First-principles data

We ran r2SCAN on Ca5YZn6 [Cmmm] and found that its shortest Y–Zn distance is 3.06 Å and its shortest Ca–Zn distance is 3.10 Å.
We ran r2SCAN+U on CoSc2O4 [Fd-3m] and found that its shortest Co–O distance is 2.03 Å and its shortest Sc–O distance is 2.11 Å.
When CsSrNdBr₆ [P-31c] is calculated with r2SCAN+rVV10, the shortest Nd–Br distance is 2.90 Å, the shortest Sr–Br distance is 3.03 Å and the shortest Cs–Br distance is 3.57 Å.
When EuTiSbO₆ [P312] is calculated with r2SCAN, the shortest Ti–O distance is 1.97 Å, the shortest Sb–O distance is 1.98 Å and the shortest Eu–O distance is 2.37 Å.
We ran r2SCAN on RaAgO₂ [P4/mmm] and found that its shortest Ag–O distance is 2.15 Å and its shortest Ra–O distance is 2.89 Å.
We ran r2SCAN on Cd₂GaSbO₆ [R3] and found that its shortest Ga–O distance is 1.97 Å, its shortest Sb–O distance is 1.98 Å and its shortest Cd–O distance is 2.20 Å.
We ran r2SCAN+rVV10 on C₇H₅NO₅Pb [P2₁/c] and found that its shortest H–O distance is 0.98 Å, its shortest H–C distance is 1.08 Å, its shortest C–O distance is 1.25 Å, its shortest N–C distance is 1.33 Å, its C–C nearest-neighbor distance is 1.38 Å and its shortest Pb–O distance is 2.45 Å.
We ran r2SCAN+rVV10 on C₁₁H₁₄N₂O₄ [P2₁] and found that its shortest H–O distance is 0.98 Å, its shortest H–N distance is 1.02 Å, its shortest C–H distance is 1.08 Å, its shortest C–O distance is 1.22 Å, its shortest C–N distance is 1.28 Å and its C–C nearest-neighbor distance is 1.38 Å.